r²SCAN+rVV10 run on C12H8Cl2MnN4 (space group P21/c) finished: shear modulus = 5.1 GPa, Young's modulus = 14.0 GPa, Poisson ratio = 0.36, density = 1.79 g/cm³, hydrostatic bulk modulus = 16.4 GPa, universal anisotropy index = 3.3
r²SCAN run on NbInBi₂O₇ (space group Imma, orthorhombic) finished: volume = 13.8 Å³/atom
HSE run on rock-salt HfC finished: net magnetic moment = 0.00 μB/atom
r²SCAN run on PtNiNb₂Ge₂ (space group P2₁/c, monoclinic), periodic 2/2 multilayer finished: formation energy = -0.57 eV/atom